[HSE06 with spin–orbit coupling] Ge/Si on Si0.59375Ge0.40625(001): conduction-band offset (Si minus Ge) = -0.647 eV, valence-band offset (Ge minus Si) = 0.836 eV, theoretical Eg(Ge) = 0.664 eV, theoretical Eg(Si) = 0.854 eV; vs expt.: the interface of Ge with Si: conduction band offset 0.16 eV (in size, average, amorphous or crystalline overlayers on (111), photoemission); the interface of Si with Ge: valence band offset 0.74 eV (in size, Ge grown on Si, not strain-free)
[a dielectric-dependent hybrid with spin–orbit coupling] K0.5Ag0.5Ta0.5Nb0.5O3/Sr0.5Pb0.5TiO3 heterojunction grown on K0.5Ag0.5Ta0.5Nb0.5O3(001) (remark: this method failed a lab check: barrier for electrons): conduction-band offset (Sr0.5Pb0.5TiO3 minus K0.5Ag0.5Ta0.5Nb0.5O3) = 0.221 eV
[a dielectric-dependent hybrid with spin–orbit coupling] SrZr0.25Hf0.75O3/BiSc0.75In0.25O3 heterojunction grown on SrZr0.25Hf0.75O3(001) (remark: this method failed a lab check: barrier for electrons): conduction-band offset (BiSc0.75In0.25O3 minus SrZr0.25Hf0.75O3) = -1.648 eV
[HSE06 with spin–orbit coupling] GaAs/Zn0.5Mg0.5S0.875Se0.125 on GaAs(110) (remark: this method failed a lab check: barrier for electrons): conduction-band offset (Zn0.5Mg0.5S0.875Se0.125 minus GaAs) = 0.295 eV
[HSE06 with spin–orbit coupling] Si0.53125Ge0.46875/Si0.96875Sn0.03125 heterojunction grown on Si0.5Ge0.5(001): conduction-band offset (Si0.96875Sn0.03125 minus Si0.53125Ge0.46875) = -0.337 eV, valence-band offset (Si0.53125Ge0.46875 minus Si0.96875Sn0.03125) = 0.205 eV, theoretical Eg(Si0.53125Ge0.46875) = 0.955 eV, theoretical Eg(Si0.96875Sn0.03125) = 0.824 eV
[a dielectric-dependent hybrid with spin–orbit coupling] BiAlO3/La0.5Bi0.5Al0.25Ga0.75O3 heterojunction grown on La0.5Bi0.5Al0.25Ga0.75O3(001) (remark: this method failed a lab check: barrier for electrons): conduction-band offset (La0.5Bi0.5Al0.25Ga0.75O3 minus BiAlO3) = 0.875 eV
[HSE06 with spin–orbit coupling] MgSe0.125Te0.875/CdTe heterojunction grown on CdTe(001): conduction-band offset (CdTe minus MgSe0.125Te0.875) = -0.862 eV, valence-band offset (MgSe0.125Te0.875 minus CdTe) = -0.638 eV, theoretical Eg(MgSe0.125Te0.875) = 2.767 eV, theoretical Eg(CdTe) = 1.266 eV
[HSE06 with spin–orbit coupling] Ge/Si0.46875Ge0.53125 heterojunction grown on Si0.03Ge0.97(001): conduction-band offset (Si0.46875Ge0.53125 minus Ge) = -0.301 eV, valence-band offset (Ge minus Si0.46875Ge0.53125) = 0.284 eV, theoretical Eg(Ge) = 0.715 eV, theoretical Eg(Si0.46875Ge0.53125) = 0.698 eV
[HSE06 with spin–orbit coupling] In0.1875Al0.8125As/In0.3125Ga0.6875As0.8125P0.1875 heterojunction grown on GaAs(001): conduction-band offset (In0.3125Ga0.6875As0.8125P0.1875 minus In0.1875Al0.8125As) = -0.356 eV, valence-band offset (In0.1875Al0.8125As minus In0.3125Ga0.6875As0.8125P0.1875) = -0.400 eV, theoretical Eg(In0.1875Al0.8125As) = 1.85 eV, theoretical Eg(In0.3125Ga0.6875As0.8125P0.1875) = 1.09 eV
[a dielectric-dependent hybrid with spin–orbit coupling] β-Ga2O3/β-Al0.25Ga1.75O3 heterojunction grown on β-Al0.5Ga1.5O3(−201): conduction-band offset (β-Al0.25Ga1.75O3 minus β-Ga2O3) = 0.179 eV, theoretical Eg(β-Ga2O3) = 5.163 eV, theoretical Eg(β-Al0.25Ga1.75O3) = 5.361 eV
[HSE06 with spin–orbit coupling] GaAs/Al0.0625Ga0.9375As0.6875P0.3125 on GaAs(001): conduction-band offset (Al0.0625Ga0.9375As0.6875P0.3125 minus GaAs) = 0.190 eV, valence-band offset (GaAs minus Al0.0625Ga0.9375As0.6875P0.3125) = 0.122 eV, theoretical Eg(GaAs) = 1.304 eV, theoretical Eg(Al0.0625Ga0.9375As0.6875P0.3125) = 1.616 eV
[HSE06 with spin–orbit coupling] GaAs/In0.25Al0.0625Ga0.6875As heterojunction grown on GaAs(001): conduction-band offset (In0.25Al0.0625Ga0.6875As minus GaAs) = -0.179 eV, valence-band offset (GaAs minus In0.25Al0.0625Ga0.6875As) = -0.070 eV, theoretical Eg(GaAs) = 1.304 eV, theoretical Eg(In0.25Al0.0625Ga0.6875As) = 1.055 eV
[HSE06 with spin–orbit coupling] In0.6875Al0.3125As0.3125P0.6875/In0.5Ga0.5As0.9375P0.0625 on InP(110): conduction-band offset (In0.5Ga0.5As0.9375P0.0625 minus In0.6875Al0.3125As0.3125P0.6875) = -0.471 eV, valence-band offset (In0.6875Al0.3125As0.3125P0.6875 minus In0.5Ga0.5As0.9375P0.0625) = -0.380 eV, theoretical Eg(In0.6875Al0.3125As0.3125P0.6875) = 1.534 eV, theoretical Eg(In0.5Ga0.5As0.9375P0.0625) = 0.683 eV
[a dielectric-dependent hybrid with spin–orbit coupling] Sr0.5Pb0.5ZrO3/BaZr0.5Sn0.5O3 on Sr0.5Pb0.5ZrO3(001) (remark: this method failed a lab check: barrier for electrons): conduction-band offset (BaZr0.5Sn0.5O3 minus Sr0.5Pb0.5ZrO3) = 1.045 eV
[HSE06 with spin–orbit coupling] ZnS0.8125Te0.1875/Zn0.6875Mg0.3125S heterojunction grown on Hg0.25Zn0.75S(001): conduction-band offset (Zn0.6875Mg0.3125S minus ZnS0.8125Te0.1875) = 0.071 eV, valence-band offset (ZnS0.8125Te0.1875 minus Zn0.6875Mg0.3125S) = 1.029 eV, theoretical Eg(ZnS0.8125Te0.1875) = 2.460 eV, theoretical Eg(Zn0.6875Mg0.3125S) = 3.560 eV
[HSE06 with spin–orbit coupling] In0.5625Ga0.4375As/In0.3125Al0.1875Ga0.5As on In0.375Al0.625As(001): conduction-band offset (In0.3125Al0.1875Ga0.5As minus In0.5625Ga0.4375As) = 0.315 eV, valence-band offset (In0.5625Ga0.4375As minus In0.3125Al0.1875Ga0.5As) = 0.155 eV, theoretical Eg(In0.5625Ga0.4375As) = 0.625 eV, theoretical Eg(In0.3125Al0.1875Ga0.5As) = 1.10 eV
[HSE06 with spin–orbit coupling] Zn0.6875Cd0.3125Se/Zn0.25Cd0.75S heterojunction grown on GaAs(110): conduction-band offset (Zn0.25Cd0.75S minus Zn0.6875Cd0.3125Se) = -0.271 eV, valence-band offset (Zn0.6875Cd0.3125Se minus Zn0.25Cd0.75S) = 0.667 eV, theoretical Eg(Zn0.6875Cd0.3125Se) = 1.893 eV, theoretical Eg(Zn0.25Cd0.75S) = 2.290 eV
[HSE06 with spin–orbit coupling] Al0.8125Ga0.1875P0.6875Sb0.3125/Zn0.5625Cd0.4375S heterojunction grown on Ge(110) (remark: this method failed a lab check: barrier for electrons): conduction-band offset (Zn0.5625Cd0.4375S minus Al0.8125Ga0.1875P0.6875Sb0.3125) = -0.378 eV
[HSE06 with spin–orbit coupling] In0.625Al0.375As/GaSb heterojunction grown on GaSb(001): conduction-band offset (GaSb minus In0.625Al0.375As) = 0.419 eV, valence-band offset (In0.625Al0.375As minus GaSb) = -0.628 eV, theoretical Eg(In0.625Al0.375As) = 0.798 eV, theoretical Eg(GaSb) = 0.589 eV
[HSE06 with spin–orbit coupling] In0.4375Al0.5625As/In0.5Ga0.5As heterojunction grown on InP(001): conduction-band offset (In0.5Ga0.5As minus In0.4375Al0.5625As) = -0.584 eV, valence-band offset (In0.4375Al0.5625As minus In0.5Ga0.5As) = -0.292 eV, theoretical Eg(In0.4375Al0.5625As) = 1.528 eV, theoretical Eg(In0.5Ga0.5As) = 0.652 eV
[HSE06 with spin–orbit coupling] Si0.4375Ge0.5625/Si0.59375Ge0.40625 heterojunction grown on Ge(001): conduction-band offset (Si0.59375Ge0.40625 minus Si0.4375Ge0.5625) = -0.156 eV, valence-band offset (Si0.4375Ge0.5625 minus Si0.59375Ge0.40625) = 0.071 eV, theoretical Eg(Si0.4375Ge0.5625) = 0.699 eV, theoretical Eg(Si0.59375Ge0.40625) = 0.614 eV
[HSE06 with spin–orbit coupling] AlAs0.875P0.125/Al0.25Ga0.75As0.875P0.125 heterojunction grown on AlP0.625Sb0.375(001): conduction-band offset (Al0.25Ga0.75As0.875P0.125 minus AlAs0.875P0.125) = 0.135 eV, valence-band offset (AlAs0.875P0.125 minus Al0.25Ga0.75As0.875P0.125) = -0.449 eV, theoretical Eg(AlAs0.875P0.125) = 1.844 eV, theoretical Eg(Al0.25Ga0.75As0.875P0.125) = 1.529 eV
[HSE06 with spin–orbit coupling] AlAs0.375P0.625/AlP heterojunction grown on Al0.9375Ga0.0625P(001): conduction-band offset (AlP minus AlAs0.375P0.625) = -0.031 eV, valence-band offset (AlAs0.375P0.625 minus AlP) = 0.328 eV, theoretical Eg(AlAs0.375P0.625) = 1.951 eV, theoretical Eg(AlP) = 2.248 eV
[HSE06 with spin–orbit coupling] InAs0.125P0.875/InAs0.625P0.375 on GaSb(001): conduction-band offset (InAs0.625P0.375 minus InAs0.125P0.875) = -0.237 eV, valence-band offset (InAs0.125P0.875 minus InAs0.625P0.375) = -0.104 eV, theoretical Eg(InAs0.125P0.875) = 0.858 eV, theoretical Eg(InAs0.625P0.375) = 0.517 eV